Computed values

Within r2SCAN, SnNbFe2 (space group Fm-3m, No. 225) is found to have a cell volume (Z = 4) of 238.9 Å³ and a volume per atom of 14.93 Å³.